[r²SCAN] Sn4O(PO4)2 (P-1), 119Sn Mössbauer spectrum: average isomer shift relative to CaSnO3 or SnO2 = 2.97 mm/s